DFT results

When tetragonal Ru2ZrSiGe [P4/mmm, #123] (1 + 1 superlattice) is calculated with GGA-PBEsol, the volume is 15.8 Å³ per atom.
When monoclinic thallium lanthanum nickel oxide (TlLa2NiO6) [P21/c, #14] is calculated with r²SCAN+U, the Curie temperature is 44 K, the mean field temperature is 55 K, the Curie Weiss temperature is 55 K, the magnon bandwidth is 45 meV, the spin wave stiffness is 157 meV Å² and the exchange stiffness is 0.47 pJ/m.
When NdTm4OsTe4 [Cm] (compare: mixture) is calculated with DFT-LDA (remark: 4f levels left out), the theoretical band gap in LDA is 0.00 eV.
We ran r²SCAN with HSE06 band edges on N on O's site in rhombohedral LaAlO3 [R-3c] (remark: further charges may be stable) and found that its unpaired electrons (charge +3) is 0.00, its unpaired electrons (charge +1) is 2, its unpaired electrons (charge 0) is 1 and its unpaired electrons (charge -1) is 0.00.